Computed values

BEEF-vdW predicts that β-NaFeO<sub>2</sub> (remark: in its own antiferromagnetic order) has a total magnetization of 0.00 μB per formula unit. r²SCAN predicts that Ta8Fe16Zn3Ge5 (space group P4/mmm) has a net magnetic moment of 0.00 μB/formula unit. r2SCAN+rVV10 predicts that Mn<sub>2</sub>Ir<sub>4</sub>GaAl (space group P4/mmm, tetragonal) (remark: another spin order may be lower) has a magnetic moment of 8.17 μB/formula unit. r2SCAN+rVV10 gives CdSn2O2(PO4)2 (space group P21/c) a total magnetic moment of 0.00 μB per formula unit. HSEsol gives MgHgSc<sub>2</sub>S<sub>4</sub>Cl<sub>2</sub> (space group C2/m, monoclinic) a total spin moment of 0.00 μB per formula unit. r²SCAN predicts that TiTa<sub>3</sub>N<sub>4</sub> (space group Pm-3m, cubic) has a net moment of 0.00 μB/formula unit. r²SCAN gives KVN2 (space group P4/nmm) a magnetic moment of 0.00 μB/formula unit. r2SCAN+rVV10 gives SbTeSe (space group C2/m, monoclinic) a total magnetic moment per formula unit of 0.00 μB. r2SCAN+rVV10 predicts that RbRhP (space group P4/nmm, tetragonal) has a total spin moment of 0.00 μB per formula unit. r2SCAN+rVV10 predicts that AlPS<sub>4</sub> (space group P4<sub>2</sub>/nmc, tetragonal) has a total magnetic moment of 0.00 μB/formula unit. r²SCAN predicts that Ba<sub>3</sub>CaLa<sub>2</sub>Cu<sub>6</sub>O<sub>13</sub> (space group Cm, monoclinic) has a magnetic moment of 0.00 μB/formula unit. r2SCAN+U+rVV10 predicts that CuBe2Cl6 (space group C2/c) has a total magnetic moment per formula unit of 0.00 μB. r²SCAN gives LuCuS<sub>2</sub> (space group P3m1, trigonal) a net magnetic moment of 0.00 μB per formula unit. r²SCAN gives Sr<sub>4</sub>Mn<sub>6</sub>SO<sub>16</sub> (space group Fmm2, orthorhombic) a net moment per formula unit of 0.00 μB. RPBE predicts that HfAu<sub>2</sub> (space group I4/mmm, tetragonal) has a magnetic moment per formula unit of 0.00 μB. r²SCAN predicts that TaCo<sub>4</sub>Al<sub>3</sub> (space group I4/mmm, tetragonal) has a total magnetic moment per formula unit of 2.25 μB. r²SCAN gives NaScRuH<sub>6</sub> (space group F-43m, cubic) a total magnetization of 0.00 μB per formula unit. r2SCAN+rVV10 predicts that K<sub>3</sub>Bi<sub>3</sub>NpSe<sub>8</sub> (space group R-3m, rhombohedral) has a total magnetic moment of 0.00 μB per formula unit. r2SCAN+rVV10 gives KSeCN (space group P2<sub>1</sub>/c, monoclinic) a total magnetic moment of 0.00 μB/formula unit. HSE gives α-CdP<sub>2</sub> a magnetic moment per formula unit of 0.00 μB. r²SCAN gives SrV3Si2 (space group P4/mmm) a magnetic moment of 0.00 μB per formula unit. r²SCAN predicts that ThZr2S4 (space group P2/m) has a total spin moment of 0.00 μB/formula unit. PBEsol+SOC gives NpOSe (space group P4/nmm, tetragonal) a magnetic moment of 2.66 μB per formula unit. r2SCAN+rVV10 gives GdBi<sub>4</sub>CrGe<sub>6</sub>Te<sub>15</sub> (space group P3, trigonal) (remark: the magnetic order is undecided) a net magnetic moment of 10.00 μB/formula unit. revTPSS predicts that FeCoNi<sub>2</sub>B<sub>2</sub> (space group Fmm2, orthorhombic) has a net moment of 3.26 μB/formula unit. r2SCAN+rVV10 predicts that TlTe<sub>2</sub> (space group C2/c, monoclinic) has a net magnetic moment of 0.00 μB per formula unit. r²SCAN gives Hg2CdZnS4 (space group I-42m) a magnetic moment per formula unit of 0.00 μB. vdW-DF3-opt2 predicts that LiMoN2 (space group R3m) has a total spin moment of 0.00 μB/formula unit. PBE+U predicts that Na<sub>3</sub>V<sub>5</sub>O<sub>14</sub> (space group P31m, trigonal) has a magnetic moment of 0.00 μB per formula unit. r2SCAN+U+rVV10 predicts that Cs<sub>3</sub>MgMn<sub>2</sub>Cl<sub>9</sub> (space group R3m, rhombohedral) has a net magnetic moment of 0.00 μB/formula unit. r²SCAN gives Au2O3 (space group Fdd2) a total spin moment per formula unit of 0.00 μB. r2SCAN+D4 gives As<sub>2</sub>Te<sub>9</sub>Cl<sub>4</sub> (space group C2, monoclinic) a total spin moment of 0.00 μB per formula unit.